Computed values

1. CdSbS$_2$Br (C2/m): r2SCAN+rVV10 unit cell volume (20 atoms) 490.4 Å³
2. Ba-Mg-Cu compound BaMgCu (P-62m): PET-OMAD-S (machine-learned potential) unit cell volume (Z = 3) 244.4 Å³, volume per atom 27.16 Å³
3. wurtzite GaN (P6$_3$mc): r2SCAN meta-GGA unit cell volume 45.48 Å³, number of atoms in the cell 4
4. Ti$_3$O$_5$(OH)$_2$ (C2/m): HSE06 hybrid DFT unit cell volume 563.0 Å³, number of formula units Z 4, volume per atom 11.73 Å³